Calculated properties

When SnPb2S2Se [I4/mmm] is calculated with DFT (PBEsol), the polycrystalline shear modulus in the Voigt-Reuss-Hill approximation is 30.57 GPa, the isotropic Young's modulus in the Voigt–Reuss–Hill (VRH) scheme is 78.02 GPa, the second-order elastic constant C11 is 97.39 GPa, the second-order elastic constant C12 is 62.45 GPa, the second-order elastic constant C13 is 13.90 GPa and the second-order elastic constant C33 is 147.2 GPa. When V [Im-3m] (+1.5% biaxial strain in the (110) plane, other dimensions held) is calculated with DFT (PBE), the computed band gap is 0.0 eV. When unstrained V (Im-3m) is measured, the band gap is 0 eV (a metal, no gap).